[PBE+D3(BJ)] α-SnO [P4/nmm]: volume of the unit cell (Z = 2) = 69.90 Å³, volume per atom = 17.48 Å³
[PBEsol] 211 MAX phase Nb2AlC: unit cell volume = 114.6 Å³, number of atoms in the cell = 8
[PBE] LaTc4Si2 [Cmmm]: unit cell volume = 242.1 Å³, number of formula units Z = 2
[PBEsol] monoclinic PbSn2ZnS4 [Cm]: conventional cell volume (Z = 2) = 384.0 Å³, volume per atom = 24.00 Å³
[r²SCAN+D4] rutile manganous fluoride [P42/mnm]: cell volume = 77.52 Å³, number of formula units Z = 2
[PBEsol] rhombohedral PtGeSeTe [R3m]: cell volume (hexagonal axes, 12 atoms) = 249.5 Å³
[r2SCAN] orthorhombic Y2Zn [Pnma]: unit cell volume = 310.6 Å³, number of formula units Z = 4
[r2SCAN] monoclinic Cu3ZnO4 [P2/c]: unit-cell volume = 168.3 Å³, number of formula units Z = 2
[HSEsol+SOC] Mo10AlSn [C2/m]: conventional cell volume = 369.1 Å³, number of atoms in the cell = 24
[r2SCAN] PtCu2In [P4/mmm]: cell volume (Z = 1) = 58.51 Å³, volume per atom = 14.63 Å³
[r²SCANh] PbBi4Ge5O18 [Pm]: unit cell volume = 431.2 Å³, number of formula units Z = 1
[PBE+D3(BJ)] β-tritin tetranitride: unit cell volume (14 atoms) = 240.9 Å³